| Crystal | Space group | System | Method | Remark | Result |
|---|---|---|---|---|---|
| Au₂LaSr₂ | P4/mbm | - | DFT-r2SCAN | - | CIELAB lightness 82; color coordinate a* -3; color parameter b* 4; colour coordinate C* (CIELAB) 5 |
| Ag₃PdSr₄ | Pmm2 | - | DFT-r2SCAN | - | ε_2^inter(0.5 eV) 30; ε_2^inter(0.75 eV) 25; ε_2^inter(1 eV) 18; ε_2^inter(1.25 eV) 16; ε_2^inter(1.5 eV) 15; ε_2^inter(2 eV) 11 |
| Ag₀.₀₃₃Sr₀.₉₆₇O | Fm3̄m | random mixed crystal | DFT-r2SCAN | - | V/N 17.0 Å^3/atom |
| m-HfO₂ | - | defect pair of a substitutional N impurity at the O site and a Cu interstitial | PBE0 | the host may rearrange around N_O–Cu_i(+6); N_O–Cu_i(+6) may not be converged; N_O–Cu_i(+5) may not be converged | (6+/5+) charge transition level above the VBM 1.17 eV |
| K₂Na₂O₄Th | C2/m | - | DFT-r2SCAN | - | m_e* at 12° from the (100) plane normal 0.59 m_e; electron mass parallel to the b-axis 0.71 m_e; m_e* (12° from [001]) 0.73 m_e |
| In0.4375Al0.3125Ga0.25As0.4375P0.5625/In0.5Al0.125Ga0.375As0.25P0.75 on GaAs(001) | - | - | HSE06 with spin–orbit coupling | - | conduction band offset (In₀.₅Al₀.₁₂₅Ga₀.₃₇₅As₀.₂₅P₀.₇₅ relative to In₀.₄₃₇₅Al₀.₃₁₂₅Ga₀.₂₅As₀.₄₃₇₅P₀.₅₆₂₅) -0.079 eV; valence band offset (In₀.₄₃₇₅Al₀.₃₁₂₅Ga₀.₂₅As₀.₄₃₇₅P₀.₅₆₂₅ relative to In₀.₅Al₀.₁₂₅Ga₀.₃₇₅As₀.₂₅P₀.₇₅) -0.020 eV; calculated bandgap of In₀.₄₃₇₅Al₀.₃₁₂₅Ga₀.₂₅As₀.₄₃₇₅P₀.₅₆₂₅ 1.858 eV; calculated bandgap of In₀.₅Al₀.₁₂₅Ga₀.₃₇₅As₀.₂₅P₀.₇₅ 1.760 eV |
| alpha-BeCl₂ | Ibam | temp. 600 K | r2SCAN+rVV10 | - | median free path of the heat carriers 3.2 nm; median group speed of heat-conducting phonon modes 4.0 km s⁻¹; median τ of heat-carrying phonons 0.91 ps |
| B₂F₂O₃Sn | P31m | temp. 300 K | r2SCAN+rVV10 | - | median free path of the heat carriers 55 nm; median group speed of heat-conducting phonon modes 3.0 km s⁻¹; median τ of heat-carrying phonons 15 ps |
| MgO₈Ti₄ (001) | F4̄3m | 12.6 Å thick film | BEEF-vdW | doubtful: the k-mesh, or the interpolation on it, may be too coarse | work function Φ 3.65 eV |
| Cd₄SSe₂Te | R3m | - | Stillinger-Weber (force field) | - | frequency of the lowest Γ-point optical mode (negative values denote imaginary frequencies) 44.77 cm⁻¹ |
| amorphous Sc0.8Nd0.2O1.29N0.14 on 4H-SiC | - | - | r2SCAN with hybrid band edges | a learned potential made the glass; this method failed a lab check: barrier for electrons; 4f levels left out | electron tunneling barrier 0.462 eV |
| InSeTe | P2₁/c | - | r2SCAN+rVV10 | - | sliding energy barrier 9.63 meV/Å² |
| bilayer with ZrS₃ on top of WSi₂N₄ | - | - | r2SCAN+rVV10 with HSE06 band edges | - | conduction band offset (ZrS₃ relative to WSi₂N₄) -1.625 eV |
| Au₂ErGa₂Sr | P3̄m1 | - | MACE-MPA-0 (machine-learned potential) | - | frequency of the lowest Γ-point optical mode (negative values denote imaginary frequencies) 56.79 cm⁻¹ |
| Na2LiLaBr6 | R3 | - | r2SCAN+rVV10 | - | ab-plane hole mass 6.9 m_e; hole effective mass along the c axis 3.6 m_e |
| Y5HfN6 | C2/m | - | DFT-r2SCAN | - | intraband plasma energy at the r2SCAN level 3.91 eV; line resistivity at 8 nm linewidth and 300 K (square cross-section, r2SCAN) 48.5 μΩ·cm; Ziman resistivity ρ_e-ph at T = 77 K (r²SCAN) 1.03 μΩ·cm; r2SCAN Drude scattering time τ at room temperature 17.4 fs; temperature coefficient of the phonon-limited resistivity at room temperature in r2SCAN 0.480 % per K; maximum-to-minimum directional resistivity ratio from the r²SCAN functional 1.22 |